Calculated properties

Formula & Space group & System & Method & Result \\
\hline
Mg$_{5}$B$_{4}$ & #47 & no spin & r2SCAN & D$_{calc}$ 2.19 g cm⁻³; E$_{coh}$ 3.80 eV/atom; N(E$_{F}$) 0.27 per eV per atom \\
Ir$_{2}$As(210) slab & #225 & - & r2SCAN & work function Φ 5.20 eV \\